{"formula": "Ti4CrMnAl2", "sg": "#115", "xc": "DFT (r2SCAN)", "conventional cell volume (Z = 1) [Å³]": 127.0, "volume per atom [Å³]": 15.87}
{"formula": "W2GaC", "sg": "R3m", "xc": "SOGGA11", "volume of the unit cell (hexagonal axes) [Å³]": 162.8, "number of atoms in the cell": 12}
{"formula": "Cr2Ni3Ir3", "sg": "#69", "xc": "DFT (r2SCAN)", "unit cell volume (Z = 4) [Å³]": 401.0}
{"formula": "Ba2CoN2", "sg": "#139", "xc": "SevenNet-0 (machine-learned potential)", "volume of the unit cell (Z = 2) [Å³]": 220.5}
{"formula": "anatase TiO2", "xc": "MACE-MPA-0+D3(BJ) (machine-learned potential)", "volume of the unit cell (Z = 4) [Å³]": 139.0}
{"formula": "Ti2OsO6", "sg": "#14", "xc": "r2SCAN+U", "unit cell volume (18 atoms) [Å³]": 188.6, "volume per atom [Å³]": 10.48}
{"formula": "CsLiSO4", "sg": "#62", "xc": "MS2", "cell volume V [Å³]": 454.2, "number of atoms in the cell": 28, "volume per atom [Å³]": 16.22}
{"formula": "SrGa2S4", "sg": "Fddd", "xc": "DFT-PBEsol", "cell volume V [Å³]": 5139, "number of formula units Z": 32}